Calculated properties

Calculations on LiI(110) grown on CuGaSe$_{2}$(101) with r2SCAN+rVV10 with HSE06 band edges yield a VBO (LiI relative to CuGaSe$_{2}$) of -1.27 eV and a CBO (LiI relative to CuGaSe$_{2}$) of 2.33 eV. Calculations on brownmillerite Sr$_{2}$Fe$_{2}$O$_{5}$ [Pbcm] with r2SCAN+U yield an energy above the convex hull of 0.0 meV atom⁻¹ and a density ρ of 4.98 g/cm^3. With HSE, we obtain for rhombohedral CsTl$_{2}$InCl$_{6}$ [R$\bar{3}$] a theoretical minimum direct energy gap of 4.88 eV, a bandgap calculated with spin–orbit coupling (SOC) of 4.69 eV and a theoretical min. direct gap (incl. SOC) of 4.70 eV. Calculations on monoclinic C$_{8}$H$_{7}$ClO$_{2}$ [P2$_{1}$/c] with r2SCAN+rVV10 yield an E(VB) − E(VB−1) of 0.00 eV. Calculations on tellurium impurity on the Si site at the C49 TiSi$_{2}$(131)/Si(111) interface (1.3×10¹⁴ cm⁻²) with HSE (remark: an idealized interface; the same calculation in r2SCAN failed its lab check) yield an energy change on moving the impurity from the main interface site to a substitutional site in the silicon interior of 2.29 eV, an E(Si site, 3rd atomic layer of Si) − E(main interface site) of 0.40 eV, a site energy w.r.t. the main interface site (substitutional, 1st Si atomic layer) of 0.00 eV and a substitutional impurity energy on the Si site in bulk C49-TiSi$_{2}$, relative to the main interface site of 2.35 eV. Calculations on monoclinic Au$_{3}$Ag$_{2}$In$_{2}$ [C2/m] with GGA-PBEsol yield a lattice parameter a of 13.08 Å, a b lattice parameter of 3.087 Å, a c-axis lattice parameter of 7.160 Å, a density ρ of 13.17 g/cm^3, a mean nearest-neighbour (NN) spacing of 2.804 Å and a β (conventional cell) of 115.3 °. Calculations on monoclinic GaAlB$_{2}$P$_{4}$ [Pm] with GGA-PBEsol yield a longitudinal wave speed c$_{L}$ in a polycrystal of 8.104 km s⁻¹, a speed of sound (shear waves, polycrystal) of 4.860 km s⁻¹ and a Debye temperature Θ$_{D}$ from the average sound velocity of 639.0 K. Calculations on tetragonal SrZnAsF [P4/nmm] with r²SCAN yield a m$_{e}$* (∥ ab) of 0.17 mₑ and an electron effective mass along [001] of 2.6 mₑ.